First-principles data

We ran r2SCAN+rVV10 with HSE06 band edges on Pm on the In site (PmIn) in K2LiInAs2 (Cmce, No. 64) (optimal growth conditions for forming the defect) and found that its defect formation energy of the 0 charge state for E_F at the valence band edge is 0.40 eV and its defect formation energy of the -1 charge state for E_F at the valence band edge is 2.55 eV. We ran r2SCAN with HSE06 band edges on interstitial H (H_i) in Ge7Si9 (Pm, No. 6) (optimal growth conditions for forming the defect) and found that its defect formation energy of the +1 charge state for E_F at the valence band edge is 1.73 eV, its defect formation energy of the 0 charge state for E_F at the valence band edge is 2.44 eV and its defect formation energy of the -1 charge state for E_F at the valence band edge is 2.72 eV. When Mg on La's site in LaBiO4 (C2/c) (in equilibrium with the phases into which the crystal would decompose) is calculated with r2SCAN with HSE06 band edges (remark: further charges may be stable), the defect formation energy of the +1 charge state for E_F at the valence band edge is 1.18 eV and the defect formation energy of the -1 charge state for E_F at the valence band edge is 3.55 eV. We ran r2SCAN with HSE06 band edges on Li on the Hg site (LiHg) in HgRh2Se4 (Fd-3m, No. 227) (optimal growth conditions for forming the defect) (remark: further charges may be stable) and found that its defect formation energy of the -1 charge state for E_F at the valence band edge is 0.73 eV.